Li2MnSiO4 (space group Pmn21)
functional: r²SCAN+U
remark: without LO-TO splitting
top zone-centre optical mode: 922 cm^-1